Within r2SCAN+rVV10, amorphous germanium-arsenic-selenium (13 at.% Ge, 47 at.% As and 40 at.% Se) (remark: a learned potential made the glass) is found to have an electronic dielectric constant ε_el of 9.19 and an ε_s of 13.5. Within r2SCAN+rVV10, amorphous Hf/Si-doped Ta2O5 (13 cation % Hf and 7 cation % Si) (remark: a learned potential made the glass) is found to have an electronic dielectric constant ε_el of 4.18 and an ε_s of 17.5.